First-principles data

Hf<sub>3</sub>SnC<sub>2</sub>Ge<sub>2</sub> in P3m1 / PET-OMat-S (machine-learned potential) / unit cell volume 161.9 Å³ / number of formula units Z 1 / volume per atom 20.24 Å³
NbCu in Cmcm / DFT-PBEsol / unit cell volume 116.1 Å³ / number of formula units Z 4 / volume per atom 14.51 Å³
RhWB in Pnma / DFT-PBE / cell volume 141.7 Å³ / number of atoms in the cell 12
BiK<sub>2</sub>TeS in P-1 / r2SCAN+rVV10 / unit-cell volume (10 atoms) 367.4 Å³
AlAuSe<sub>2</sub> in R-3m / PET-OMAD-S (machine-learned potential) / unit cell volume (hexagonal axes) 269.4 Å³ / number of atoms in the cell 12 / volume per atom 22.45 Å³
ZnYRbO<sub>3</sub> in R3m / hybrid DFT (HSE06) / volume of the unit cell (hexagonal axes, 18 atoms) 275.9 Å³
Bi2Te3-type In2Te3 in R-3m / r2SCAN+D4 / unit cell volume (hexagonal axes, Z = 3) 466.7 Å³ / volume per atom 31.11 Å³
CuAlI4 in P-43n / r2SCAN+rVV10 / unit cell volume (Z = 6) 1645 Å³
Hf<sub>3</sub>Zn<sub>3</sub>LuF<sub>21</sub> in P42<sub>1</sub>2 / PBE0 / unit cell volume 933.5 Å³ / number of atoms in the cell 56
MnFeAgGe in F-43m / DFT-PBEsol / cell volume (Z = 4) 218.4 Å³
AlAu<sub>3</sub>Pd<sub>4</sub> in I4/mmm / DFT (LDA) / volume of the conventional unit cell 239.0 Å³ / number of atoms in the cell 16
wurtzite ZnSe in P63mc / DFT-PBE / unit cell volume 94.50 Å³ / number of formula units Z 2
YScV2O8 in I-4 / LDA+U / unit cell volume (Z = 2) 256.5 Å³ / volume per atom 10.69 Å³
IrMnO<sub>4</sub> in Cmmm / r2SCAN+rVV10 / unit cell volume 119.6 Å³ / number of atoms in the cell 12 / volume per atom 9.970 Å³
RuCoSc in P4<sub>1</sub>22 / DFT (r2SCAN) / conventional cell volume 179.5 Å³ / number of formula units Z 4
Ag2La3In in P4/mmm / SevenNet-0 (machine-learned potential) / volume of the unit cell 175.5 Å³ / number of formula units Z 1